- Ta$_2$OsK$_3$O$_9$ [P$\bar{3}$m1]: r²SCAN crystallographic density D$_x$ 7.26 g/cm^3, cohesive energy (E$_{coh}$) 5.91 eV/atom